Computed values

At the DFT-LDA level, 4Hb-TaS2 (P63/mmc, no. 194) ((0001) plane strained biaxially by +1.5%, remaining dimensions unchanged) shows a theoretical VBM–CBM gap of 0.00 eV.